Calculated properties

We ran r²SCAN+rVV10 with HSE06 band edges on a P dopant on a Cr site (P_Cr) in CrO3 (chromium(VI) oxide) [#40] (in equilibrium with the host's decomposition products) and found that its formation energy with Fermi level at valence band top (charge +3) is -1.06 eV, its formation energy with Fermi level at valence band top (charge +1) is 0.35 eV, its formation energy with Fermi level at valence band top (charge 0) is 1.58 eV and its formation energy with Fermi level at valence band top (charge -1) is 3.85 eV.
We ran r²SCAN+rVV10 with HSE06 band edges on the TiN(100)/single-layer WSi2N4 contact (remark: this method failed a lab check: a barrier's change between two contacts, against spectra) and found that its electron barrier is 0.065 eV and its hole barrier is 2.629 eV.
When La2ZnPdO6 [#14] (at a temperature of 600 K) is calculated with r2SCAN, the median free path (heat carriers) is 16 nm, the median speed (heat carriers) is 2.7 km/s and the median lifetime (heat carriers) is 5.0 ps.
We ran r²SCAN+U on Mg6MnFeO8 [#123] and found that its field gradient Vzz (Mn) is 1.22 ×10²¹ V/m², its field gradient's asymmetry (Mn) is 0.00, its quadrupole coupling size (Mn) is 9.75 MHz, its highest NQR line (Mn) is 2.92 MHz, its field gradient Vzz (Fe) is 17.9 ×10²¹ V/m² and its field gradient's asymmetry (Fe) is 0.00.
We ran r²SCAN+U on KCeF4 [Pnma] and found that its gap slope with pressure is -4.2 meV/GPa, its computed gap slope with log volume is 0.25 eV, its computed least direct gap slope with log volume is 0.30 eV, its log moment slope with log volume is 0.01 and its hydrostatic bulk modulus is 60.2 GPa.
When Se 3d core electrons in Cu2CdSiSe2S2 [#5] (reference: 2H-NbSe2, in space group 194) is calculated with r2SCAN, the binding energy from the valence band top is 54.35 eV, the binding energy shift is 1.25 eV, the initial state part of the shift is 0.56 eV and the screening part of the shift is 0.69 eV.
When Ta2Ga [#136] is calculated with r2SCAN, the magnetic moment is 0.00 μB/atom.
When C12H8O2 [P21/c] is calculated with r²SCAN+rVV10, the field gradient Vzz (O) is -18.2 ×10²¹ V/m², the field gradient's asymmetry (O) is 0.20, the quadrupole coupling size (O) is 11.2 MHz and the highest NQR line (O) is 3.35 MHz.
When Er2PdAg [#123] is calculated with MS1, the magnetic moment is 1.42 μB/atom.
When Sc3RuGa3Sn2 [#189] is calculated with r2SCAN, the states at the Fermi level per eV per atom of its element (Sc 3d) is 0.47, the states at the Fermi level per eV per atom of its element (Ru 4d) is 0.15, the states at the Fermi level per eV per atom of its element (Ga 4s) is 0.028, the states at the Fermi level per eV per atom of its element (Ga 4p) is 0.11, the states at the Fermi level per eV per atom of its element (Sn 5s) is 0.005 and the states at the Fermi level per eV per atom of its element (Sn 5p) is 0.13.
When BaPt2BiSb [#11] is calculated with r²SCAN+rVV10, the volume is 25.1 Å³/atom.
We ran r2SCAN on Pr4Ga3Ge [#25] and found that its density is 6.58 g/cm³, its energy above competing phases is 3 meV/atom and its states at Fermi level is 0.52 per eV per atom.
We ran r2SCAN on NbPt12Ga3 [#123] and found that its interband ε2 (3 eV) is 22 and its interband ε2 (5 eV) is 7.3.
We ran r2SCAN on CaLuCo2C2 [#115] and found that its volume is 15.2 Å³/atom.
When cubic PbTiO3 [Pm-3m] is calculated with MN15-L (remark: doubtful), the electron effective mass is 0.71 m_e.
We ran r2SCAN on ordered WGe0.5Sn1.5 [#8] (sheared by +2.25% between the [010] and [001] axes) and found that its mean distance to the nearest neighbour is 2.771 Å, its shortest distance from Ge to its first shell of neighbours is 2.704 Å and its longest distance from Ge to its first shell of neighbours is 3.016 Å.